Calculated properties

YSc3O6 in Pmn21 by PBEsol → formation energy per atom -3.47 eV/atom
Sn2SiGe4C in Cm, monoclinic by HSE06 (remark: doubtful: it includes the strain energy of another functional's geometry) → formation energy per atom 0.38 eV/atom
radium strontium oxide RaSrO2 in R-3m, rhombohedral by r²SCAN → formation energy per atom -2.70 eV/atom
AgAc2PO2 in P6_3/mmc, hexagonal by r²SCAN → formation energy per atom -2.45 eV/atom